Calculated properties

formula & space group & system & experimental value & theory & remark & net magnetization [μ_B/atom] \\
\hline
WAl$_4$Si$_2$ & Cmcm & - & - & DFT (PBEsol) & - & 0.0 \\
Li$_7$PuO$_6$ & R3 & - & - & r2SCAN meta-GGA & - & 0.2 \\
MnGaSi & I4mm & - & - & r2SCAN meta-GGA & - & 0.0 \\
Mn2V3AlS8 & R-3m & on the lattice of Mn2Cr3AlS8 & - & r2SCAN meta-GGA & - & 0.3 \\
RuInO$_4$ & P2/c & - & - & DFT (PBEsol) & not the ground state & 0.3 \\
Ti$_6$PtGa & Pm$\bar{3}$ & - & - & r2SCAN meta-GGA & - & 0.1 \\
MgNiO$_2$ & I4$_1$/amd & +2% biaxial strain in the (001) plane, other dimensions held & - & OFR2 & not the ground state & 0.5 \\
LiSb$_3$O$_4$I$_2$ & Amm2 & - & - & r²SCAN+rVV10 & - & 0.0 \\
V$_8$MnAu$_2$Al & Pmmm & - & - & DFT (PBE) & - & 0.4 \\
CrPtPdCu & F222 & - & - & r2SCAN meta-GGA & - & 0.8 \\
β-silver orthovanadate & - & - & - & r2SCAN meta-GGA & - & 0.0 \\
MnTiSb$_2$O$_8$ & Cmmm & - & - & r²SCAN+U & - & 0.0 \\
LiPuRuRh & F$\bar{4}$3m & - & - & r2SCAN meta-GGA & - & 1.0 \\
MnAl2VTeSe4 & Pm & - & - & r2SCAN meta-GGA & - & 0.0 \\
NaMn$_2$Se$_3$ & P$\bar{3}$m1 & - & - & r2SCAN meta-GGA & - & 0.0 \\
NiRh$_2$IrAl$_4$ & R$\bar{3}$m & - & - & r2SCAN meta-GGA & - & 0.1 \\
La$_2$Co$_3$CuAs$_4$ & P$\bar{4}$m2 & - & - & r2SCAN meta-GGA & - & 0.0 \\
triiron boride (Fe$_3$B) & P4$_2$/n & - & - & r2SCAN meta-GGA & - & 1.8 \\
RuFeZn$_4$ & Pmmm & - & - & r2SCAN meta-GGA & - & 0.4 \\
Sc$_8$AgGa$_2$ & C2/m & - & - & r2SCAN meta-GGA & - & 0.0 \\
TiRhCoTl & I$\bar{4}$m2 & - & - & HSE06 hybrid DFT & - & 0.0 \\
Cu$_2$SnSeS$_2$ & Cmc2$_1$ & - & - & HSE06 hybrid DFT & - & 0.0 \\
Cu$_5$PuBr$_{12}$ & C2/m & - & - & r²SCAN+rVV10 & - & 0.2 \\
Y$_3$CoZn$_2$ & P4/mmm & - & - & r2SCAN meta-GGA & - & 0.1 \\
RbK₂GdNb₂O₈ & P-3m1, No. 164 & - & - & r2SCAN meta-GGA & - & 0.5 \\
Ni$_2$RuRh$_2$ & P$\bar{3}$m1 & - & - & r2SCAN meta-GGA & - & 0.0 \\
FeVO$_3$ & R3c & - & FeVO3 (phase not stated): saturation moment per atom 0.03 μB (4.2 K, at 11 kG, weak net moment, vibrating coil magnetometer) & r²SCAN+U & - & 0.0 \\
IrWO5 & P-1 & - & - & r²SCAN+rVV10 & the magnetic order is undecided & 0.0 \\
SrFeSb$_2$O$_6$ & R3 & on the lattice of CaFeSb2O6 & - & HSE12s & - & 0.4 \\
BaCu(SeO3)2 & Pmn21 & - & - & r2SCAN meta-GGA & - & 0.1 \\
Ta$_2$V$_2$C$_3$ & C2/m & - & - & revTPSS & - & 0.0 \\
BaMg$_5$Au$_2$ & Immm & - & - & r2SCAN meta-GGA & - & 0.0 \\